Computed values

NaBa<sub>3</sub>TaO<sub>6</sub> (space group R-3c), nitrogen replacing oxygen (N<sub>O</sub>) by r2SCAN with HSE06 band edges (remark: further charges may be stable) → unpaired electron number in the q = +3 state 0.00, unpaired electron number in the q = +2 state 1, unpaired electron number in the q = 0 state 1, unpaired electron number in the q = -1 state 0.00